r²SCAN run on L12 TiNi3 (Pm-3m) finished: bulk modulus = 213 GPa